Within r2SCAN with HSE06 band edges, Cr on Si's site in gamma-Si3N4 (Fd-3m) (site 8a at 0.12 0.12 0.12, in the growth that favours it most) is found to have a defect formation energy at the valence band maximum (q = +2) of -0.17 eV, a defect formation energy at the valence band maximum (q = +1) of 0.93 eV, a defect formation energy at the valence band maximum (q = 0) of 2.18 eV, a defect formation energy at the valence band maximum (q = -1) of 5.53 eV, a defect formation energy at the valence band maximum (q = -2) of 9.96 eV and a defect formation energy at the valence band maximum (q = -3) of 15.32 eV.